At the r2SCAN meta-GGA level, SrCd2F6 (P-31m) shows a nearest neighbours (Cd–F) of 2.23 Å and a nearest neighbours (Sr–F) of 2.44 Å.

At the r2SCAN+rVV10 level, CsCuCdS2 (Cmme) shows an electron mass (along b) of 0.33 m_e, an electron mass (along a) of 0.41 m_e and an electron mass (along c) of 0.64 m_e.

At the r2SCAN meta-GGA level, Lu3ZrHgTl3 (R-3m) shows a largest atomic moment of 0.54 μB, a magnetisation of 0.00 T, a size of the spin polarisation at Fermi level of 0.00 % and a lead of parallel spins over the best other order of -9.9 meV per magnetic atom.

According to r2SCAN meta-GGA, Y2MgAu3Ga4 (P-4m2) has a states at the Fermi level of 0.43 per eV per atom.

According to r2SCAN meta-GGA, PdSb2O6 (P-31m) has an electron effective mass of 2.80 m_e.

Experiment gives NaMgF3 (Pnma) a shear modulus of 46.7 GPa (perovskite, 298 K, Voigt-Reuss-Hill average). At the r2SCAN+rVV10 level, perovskite sodium magnesium fluoride (Pnma) shows an isotropic shear modulus of 47.7 GPa, an isotropic Young's modulus of 120 GPa, an isotropic Poisson's ratio of 0.253, an elastic constant C11 of 154 GPa, an elastic constant C12 of 46.1 GPa and an elastic constant C13 of 58.5 GPa.

According to r2SCAN meta-GGA, CuAgAu (P21/m) has a states at Fermi level with spin-orbit coupling of 0.26 per eV per atom.

According to r2SCAN meta-GGA, La2VN3 (Immm) has a resistivity times mean free path along worst axis of 207 ×10⁻¹⁶ Ω m².

At the r2SCAN+rVV10 level, BaLaCuSe2S (Cmcm) shows a vibrational free energy (50 K) of 23 meV/atom, a vibrational free energy (100 K) of 18 meV/atom, a vibrational free energy (200 K) of -7 meV/atom, a vibrational free energy (298 K) of -43 meV/atom, a vibrational free energy (600 K) of -197 meV/atom and a vibrational free energy (1000 K) of -461 meV/atom.

According to r2SCAN+U, ZnMn3O7 (R-3) has a mean phonon frequency (Zn) of 185 cm-1, a mean phonon frequency (Mn) of 344 cm-1 and a mean phonon frequency (O) of 495 cm-1.

At the r2SCAN+rVV10 with HSE06 band edges level, I-42d MgGeP2(001) on C2/c V2Se9(110) shows a valence offset (film less substrate) of -0.346 eV and a conduction offset (film less substrate) of 0.206 eV.

According to r2SCAN+U+rVV10, Fe2(C2O4)(HPO4)2·4H2O (P21/c) has a Neel temperature of 17 K, a mean field temperature of 59 K and a Curie Weiss temperature of -70 K.

According to r2SCAN meta-GGA, MgRh2Ga2 (P4/mbm) has an absorption of a small sphere in water (400 to 700 nm) of 17 μm²/μm³ and an absorption of a small sphere in water (700 to 1350 nm) of 7.3 μm²/μm³.

At the HSE06 with spin–orbit coupling level, the interface of InAs with Al0.5Ga0.5As0.4375Sb0.5625, strained to InP (001) shows a hole barrier from the first layer into the second of -0.105 eV and a calculated first layer's gap of 0.319 eV.

According to r2SCAN meta-GGA, Hg3CdS2Se2 (R-3m) has a density of states within about 0.2 eV of the Fermi level of 0.422 states/eV per atom.

At the r2SCAN with spin–orbit coupling level, In2TeSe2 (C2/m) (remark: The undoped crystal's own electrons and holes change the coefficient by 10 μV/K or more up to 10¹⁸ per cm³ at 600 K and up to 10¹⁹ at 900 K, and the second set's often at heavier doping and lower temperature too. Those values, of which some even have their sign reversed, hang on the gap, and on giving electrons and holes the same relaxation time. r2SCAN usually makes a gap too narrow. HSE06 gives these bands a gap of 0.91 eV) shows a undoped conductivity over relaxation time (best conducting, 600 K) of 0.026 ×10¹⁸ per Ω m s, a undoped conductivity over relaxation time (best conducting, 900 K) of 0.39 ×10¹⁸ per Ω m s, a undoped conductivity over relaxation time (second, 600 K) of 0.0064 ×10¹⁸ per Ω m s, a undoped conductivity over relaxation time (second, 900 K) of 0.093 ×10¹⁸ per Ω m s, a undoped conductivity over relaxation time (third, 600 K) of 0.0060 ×10¹⁸ per Ω m s and a undoped conductivity over relaxation time (third, 900 K) of 0.088 ×10¹⁸ per Ω m s.